DFT results

LaFeGe₂ (P1̄); r2SCAN; largest spin magnetic moment in an atom-centered sphere: 2.41 μ_B
Cu₂ZnSnSe₃S (Cm), electrons as charge carriers; HSE06 + spin-orbit coupling; Seebeck coefficient at 600 K and a carrier concentration of 1e+18 cm⁻³: -316 μV/K; Seebeck coefficient at 600 K and a carrier concentration of 1e+19 cm⁻³: -148 μV/K; Seebeck coefficient at 600 K and a carrier concentration of 1e+20 cm⁻³: -89 μV/K
HfCrSi (Pnma), (001) surface, 11.7 Å film; PBEsol; DOS near E_F (about ±0.2 eV): 0.701 states/eV per atom
PrAu₉Zn₃ (C2/m); r2SCAN (remark: 4f levels left out); calculated bandgap energy: 0.00 eV
MnIn₂AlO₆ (R3); r2SCAN; DOS near E_F (about ±0.2 eV): 0.387 states/eV per atom; electron spin polarization in an energy window around E_F: 100 %; largest atomic spin magnetic moment: 3.782 μ_B
HfCoRhPt (Pmmm); r2SCAN; density of states at the Fermi level: 0.38 per eV per atom
scandium bromide (ScBr₃) (R3̄), temp. 600 K; r²SCAN+rVV10; size of cubic forces relative to harmonic forces in per cent for classical thermal motion: 28; four-phonon percentage of the total scattering rate of heat-carrying phonons: 24; wave-like tunneling share of κ_L in percent: 19
ZrPdIn2 (P4/mmm); rev-vdW-DF2; calculated bandgap energy: 0.00 eV
CaP₇ (P2₁/c); r²SCAN + spin-orbit coupling (remark: The undoped crystal's own electrons and holes change the coefficient by 10 μV/K or more up to 10¹⁸ per cm³ at 900 K, and the second set's often at heavier doping and lower temperature too. Those values hang on the gap, and on giving electrons and holes the same relaxation time. r2SCAN usually makes a gap too narrow. HSE06 gives these bands a gap of 1.62 eV); intrinsic thermopower along the most conductive direction at 600 K: -133 μV/K; intrinsic thermopower along the most conductive direction at 900 K: -65 μV/K; S (undoped, second-best conducting axis, 600 K): -295 μV/K; S (undoped, second-best conducting axis, 900 K): -116 μV/K; undoped Seebeck coefficient along the third-best conducting direction at 600 K: -335 μV/K; undoped Seebeck coefficient along the third-best conducting direction at 900 K: -284 μV/K
CuInW2O8 (C2/c); r2SCAN; rms vibrational amplitude of copper along a single axis at T = 0 K: 0.049 Å; rms vibrational amplitude of indium along a single axis at T = 0 K: 0.033 Å; rms vibrational amplitude of tungsten along a single axis at T = 0 K: 0.028 Å; rms vibrational amplitude of oxygen along a single axis at T = 0 K: 0.055 Å
Si₀.₈₇Al₀.₁₃O₀.₅₇₈N₀.₉₀₄ glass; r²SCAN+rVV10 (remark: a learned potential made the glass; this method failed its lab check; its conductivities tend to be low); AF thermal conductivity at 600 K: 1.61 W/m-K
BiMgMn₂O₆ (R3); r²SCAN+U; net spin moment with SOC: 6.99 μB per formula unit